Computed values

Ru3La2 (space group Fdd2); DFT-r2SCAN; avg. Bader vol. (La): 22.5 Å3; avg. Bader vol. (Ru): 22.2 Å3
Mo3WTe2Se6 (space group P3m1), temp. 600 K; r2SCAN+rVV10; ω at 50% κph accumulation (100 nm grains): 77 cm⁻¹; ω at 90% κph accumulation (100 nm grains): 127 cm⁻¹
V3CN2 (space group Immm); PET-OMat-S (machine-learned potential); lowest zone-center optical phonon frequency (negative if imaginary): 129.4 cm⁻¹
K7Ta(SO4)6 (space group R-3); DFT-r2SCAN; K/μ: 1.84; P-wave velocity VP: 4.12 km s⁻¹; transverse elastic wave velocity vt: 2.32 km s⁻¹; average sound velocity: 2.58 km s⁻¹; Debye temperature θD: 303 K; minimal lattice thermal conductivity (k_min): 0.76 W m-1 K-1
BiYCaSe4 (space group P2/m); r2SCAN+rVV10; formation enthalpy: -1.58 eV per atom
CsCuBr3 (space group I4/mmm), +1.6% uniaxial strain along [001]; DFT-HSE06; unit cell dimension a: 7.586 Å; c lattice constant: 11.63 Å; theoretical density: 4.327 g/cm3; average nearest-neighbor distance: 2.632 Å; shortest bond length from Br to its first coordination sphere: 2.293 Å; maximum distance from Br to its first-shell neighbors: 2.351 Å
Zn2VO7P (space group Cm); DFT-r2SCAN; dimensionless Fröhlich coupling strength for electrons: 7.46; hole polaron coupling constant (Froehlich alpha): 4.12; Eb (hole polaron): 257 meV; average LO phonon energy: 58 meV
ScCu2 (space group I4/mmm); DFT-r2SCAN; high-energy cut-off of the phonon spectrum: 36 meV
Na2ScTiO4 (space group P2/m); MACE-MPA-0 (machine-learned potential); volume per atom: 11.5 Å³/atom
BiAuO2 (space group P21/m), at 300 K; r2SCAN+rVV10; 50% thermal conductivity accumulation frequency: 35 cm⁻¹; 90% thermal conductivity accumulation frequency: 134 cm⁻¹
AgGdO2 (space group R-3m); DFT-PBEsol; unit cell dimension a: 3.563 Å; c lattice constant: 18.36 Å; theoretical density: 7.331 g/cm3; average nearest-neighbor distance: 2.096 Å; average bond length from Ag to its 2 closest atoms: 2.028 Å
Sn5GaMn6Sc (space group P-6m2); DFT-r2SCAN; Sc 3d contribution to N(EF) in states per eV per Sc atom: 1.12; Mn 3d contribution to N(EF) in states per eV per Mn atom: 0.77; Ga 4s contribution to N(EF) in states per eV per Ga atom: 0.038; Ga 4p contribution to N(EF) in states per eV per Ga atom: 0.17; Sn 5s contribution to N(EF) in states per eV per Sn atom: 0.031; Sn 5p contribution to N(EF) in states per eV per Sn atom: 0.26
ScTe2 (space group Immm); r2SCAN+rVV10; main component Vzz of the EFG tensor at Sc: 1.45 ×10²¹ V/m²; electric field gradient asymmetry η at the scandium nucleus: 0.57; Sc quadrupolar coupling magnitude: 7.70 MHz; maximum scandium nuclear quadrupole resonance (NQR) frequency: 1.59 MHz
m-HfO2, complex of hafnium-site lutetium and hafnium-site strontium; DFT-r2SCAN (remark: the host may rearrange around Lu_Hf–Sr_Hf(-1); the host may rearrange around Sr_Hf(0)); Eb for Lu(Hf)^- + Sr(Hf)^0 ⇌ (Lu(Hf)-Sr(Hf))^- (> 0 is attractive): 0.56 eV
Sn2Cr3Se8 (space group C2/m), temp. 600 K; DFT-r2SCAN; ω at 50% κph accumulation (100 nm grains): 40 cm⁻¹; ω at 90% κph accumulation (100 nm grains): 100 cm⁻¹
LuWO4 (space group P2/c); r2SCAN+SOC; volume per atom: 11.8 Å³/atom
DySeO3Cl (space group Pnma); DFT-r2SCAN; K/μ: 1.98; P-wave velocity VP: 3.90 km s⁻¹; transverse elastic wave velocity vt: 2.14 km s⁻¹; average sound velocity: 2.39 km s⁻¹; Debye temperature θD: 269 K; minimal lattice thermal conductivity (k_min): 0.65 W m-1 K-1
LiI (space group P-3m1), -1% [1-100] uniaxial strain; vdW-DF2; lowest zone-center optical phonon frequency (negative if imaginary): 45.35 cm⁻¹
Sn2Ni2BaO7 (space group I4/mmm); r2SCAN+U and HSE06; frequency ω of the strongest infrared-active mode: 409 cm⁻¹; integrated molar absorption coefficient of the strongest IR band: 2021 km/mol; total infrared absorption intensity: 8376 km/mol; frequency of the highest polar LO mode: 778 cm⁻¹
PbZrO3 (space group R-3); r2SCAN+rVV10; root-mean-square displacement of Pb along one axis at 0 K: 0.034 Å; root-mean-square displacement of Zr along one axis at 0 K: 0.037 Å; root-mean-square displacement of O along one axis at 0 K: 0.061 Å
ordered Mg0.25Cd0.75O (space group Cmmm), electrons as charge carriers; HSE06 + SOC; thermoelectric power at 600 K and a carrier density of 1e+18 cm⁻³: -384 μV K⁻¹; thermoelectric power at 600 K and a carrier density of 1e+19 cm⁻³: -196 μV K⁻¹; thermoelectric power at 600 K and a carrier density of 1e+20 cm⁻³: -62 μV K⁻¹
Zr2Ni2GaBi (space group I-42d), holes; HSE06 + SOC; thermoelectric power at 600 K and a carrier density of 1e+18 cm⁻³: 379 μV K⁻¹; thermoelectric power at 600 K and a carrier density of 1e+19 cm⁻³: 499 μV K⁻¹; thermoelectric power at 600 K and a carrier density of 1e+20 cm⁻³: 308 μV K⁻¹; thermoelectric power at 600 K and a carrier density of 1e+21 cm⁻³: 127 μV K⁻¹
AlZnAu2Y (space group I-4m2); DFT-r2SCAN; C11: 107 GPa; C12: 106 GPa; C13: 98.9 GPa; C33: 162 GPa; C44: 42.8 GPa; C66: 43.3 GPa
ordered HgTe0.75Se0.25 (010) (space group Pmn21), outermost layer Hg, subsurface HgTeSe; r2SCAN+rVV10; outward relaxation of surface Hg atoms relative to the slab center: -0.78 Å
Zn2Ca2P3 (space group C2/m); r2SCAN + SOC (remark: The undoped crystal's own electrons and holes change the coefficient by 10 μV/K or more up to 10¹⁸ per cm³ at 600 K and up to 10¹⁹ at 900 K, and the second set's often at heavier doping and lower temperature too. Those values hang on the gap, and on giving electrons and holes the same relaxation time. r2SCAN usually makes a gap too narrow. HSE06 gives these bands a gap of 0.98 eV); undoped electrical conductivity over relaxation time along the best-conducting direction at 300 K: 8.4e-05 ×10¹⁸ per Ω m s; undoped electrical conductivity over relaxation time along the best-conducting direction at 600 K: 0.064 ×10¹⁸ per Ω m s; undoped electrical conductivity over relaxation time along the best-conducting direction at 900 K: 0.69 ×10¹⁸ per Ω m s; relaxation-time-normalized conductivity at 300 K (undoped, second-highest principal value): 2.4e-05 ×10¹⁸ per Ω m s; relaxation-time-normalized conductivity at 600 K (undoped, second-highest principal value): 0.019 ×10¹⁸ per Ω m s; relaxation-time-normalized conductivity at 900 K (undoped, second-highest principal value): 0.20 ×10¹⁸ per Ω m s
ordered Mg0.5Zn0.5Pd3 (space group P4/mmm); DFT-r2SCAN; unscreened Drude plasma frequency ħω_p: 5.63 eV; smallest principal Drude plasma energy ħω_p: 5.44 eV; localised surface plasmon Q factor (−ε1/ε2) for 633 nm light: 0.30; solar energy absorption of an opaque layer: 31 %; T_vis of a 10 nm film: 23 %; spectral width of the indefinite-permittivity range: 0.00 eV
ordered Sr0.25Ca0.75O (space group C2/m); DFT-HSE06; computed direct band gap: 5.42 eV; computed band-gap energy (incl. SOC): 5.11 eV
Cu2SiTe2Se (space group Cmc21); DFT-r2SCAN; rms displacement u_rms of Te along [100] at T = 298 K: 0.095 Å; Te rms displacement from equilibrium along b, ⟨u_b²⟩^(1/2), at 298 K: 0.103 Å; square root of the c-axis mean-square displacement (MSD) of Te at 298 K: 0.102 Å; rms displacement u_rms of Se along [100] at T = 298 K: 0.102 Å; Se rms displacement from equilibrium along b, ⟨u_b²⟩^(1/2), at 298 K: 0.093 Å; square root of the c-axis mean-square displacement (MSD) of Se at 298 K: 0.095 Å
cubic double perovskite WMgBa2O6, barium-site vacancy; r2SCAN with HSE06 band edges (remark: further charges may be stable); FWHM at 300 K of the luminescence from electron capture by a centre of charge -1: 0.66 eV
trigonal PtS2 (0001)/cubic Ge (111); r2SCAN+rVV10; W_sep: 0.672 J/m²; shortest nearest-neighbour distance across the interface: 2.51 Å; interface dipole barrier: 0.311 eV
Cr2MnSe6 (space group C2/m); r2SCAN+rVV10; spontaneous magnetization: 0.48 T; degree of spin polarisation at the Fermi energy: 50 %
TaWSe3S (space group Pm), -1.5% biaxial strain in the (001) plane; HSE06+D3(BJ); density of states N(E) averaged over approximately EF ± 0.2 eV: 0.334 states/eV per atom; energy relative to the unstrained structure: 7.397 meV atom⁻¹; avg. in-plane stress (+ = tension): -4.288 GPa